{"formula": "Ba3AgZn2", "sg": "P4/mmm", "xc": "r2SCAN meta-GGA", "absorption of a small sphere in water (400 to 700 nm) [μm²/μm³]": 34, "absorption of a small sphere in water (700 to 1350 nm) [μm²/μm³]": 10}
{"formula": "Mg3Cu8Ga", "sg": "R3m", "xc": "r2SCAN meta-GGA", "absorption of a small sphere in water (400 to 700 nm) [μm²/μm³]": 20, "absorption of a small sphere in water (700 to 1350 nm) [μm²/μm³]": 3.1}